First-principles data

Within DFT-PBEsol, SrCa3Ge2 (Pmc21) is found to have a conventional cell volume of 342.2 Å³ and a number of formula units Z of 2. Within DFT (LDA), tetragonal Pb2Au (I4/mcm) is found to have a volume of the unit cell (Z = 4) of 294.7 Å³. Within rMS-RPBEl, tetragonal Ti4PdAu (P4/mmm) is found to have a cell volume V (6 atoms) of 99.57 Å³. NbMo3 (Cmmm) was studied in DFT-PBE, where its unit cell volume (8 atoms) equals 130.2 Å³ and its volume per atom equals 16.27 Å³. GaGeSbTe4 (I-4m2) was studied in DFT (LDA), where its unit cell volume (14 atoms) equals 391.1 Å³. Within DFT-PBEsol, tetragonal FeN (I4/mmm) is found to have a cell volume V (4 atoms) of 32.75 Å³. hexagonal CaCuGe (P6_3/mmc) was studied in DFT-r2SCAN, where its unit-cell volume (Z = 2) equals 123.3 Å³ and its volume per atom equals 20.55 Å³. Within DFT (LDA), orthorhombic AgMg3Zn2 (Amm2) is found to have a cell volume V of 197.9 Å³ and a number of atoms in the cell of 12. KC6 (P63/mmc) was studied in DFT-r2SCAN, where its volume of the unit cell equals 169.8 Å³ and its number of atoms in the cell equals 14. Within MACE-MPA-0 (machine-learned potential), monoclinic Hf8Ni4As3P (Cm) is found to have a cell volume V of 540.1 Å³, a number of atoms in the cell of 32 and a volume per atom of 16.88 Å³. tetragonal Tl2PtSnS4 (I4/mcm) was studied in r²SCAN+rVV10, where its unit cell volume equals 785.6 Å³ and its number of atoms in the cell equals 32. In2GaAs3 (P3m1) was studied in DFT-r2SCAN, where its conventional cell volume equals 319.0 Å³ and its number of formula units Z equals 2. tetragonal ZrTi2Al2 (P4/mbm) was studied in DFT-HSE06, where its unit-cell volume equals 176.8 Å³, its number of formula units Z equals 2 and its volume per atom equals 17.68 Å³. Within rev-vdW-DF2, CdI2-type SnSe2 is found to have a volume of the unit cell (3 atoms) of 78.77 Å³. tetragonal ScMn2P2 (I4/mmm) was studied in DFT-r2SCAN (remark: doubtful: it relaxed to a cell whose proportions differ from the given one's by over 8%), where its cell volume V equals 136.0 Å³ and its number of formula units Z equals 2. monoclinic MoPt3Se8 (C2/m) was studied in rev-vdW-DF2, where its unit cell volume (Z = 2) equals 503.3 Å³. rock salt NaCl (Fm-3m) was studied in DFT-r2SCAN, where its cell volume V (8 atoms) equals 176.6 Å³. trigonal Zr2S2SeTe (P3m1) was studied in r²SCAN+rVV10, where its cell volume V equals 152.7 Å³, its number of formula units Z equals 1 and its volume per atom equals 25.45 Å³. tetragonal RbAuTe2 (P4/mbm) was studied in r²SCAN+rVV10, where its unit-cell volume equals 279.7 Å³ and its number of atoms in the cell equals 8. Within DFT-r2SCAN, tetragonal LiPr2Ni2 (P4/mbm) is found to have a unit cell volume (10 atoms) of 218.8 Å³. Within rVV10, trigonal Ca2CdI6 (P-31m) is found to have a conventional cell volume of 349.6 Å³ and a number of formula units Z of 1. Within r²SCAN+rVV10, Mn2PSe (C2) is found to have a unit cell volume (Z = 4) of 351.4 Å³ and a volume per atom of 21.96 Å³. Within SCAN, Hf2Zr2C (P4/mmm) is found to have a unit cell volume (5 atoms) of 94.98 Å³. Within r²SCAN+rVV10, monoclinic RbSbTe2 (C2/c) is found to have a unit cell volume of 684.0 Å³, a number of atoms in the cell of 16 and a volume per atom of 42.75 Å³.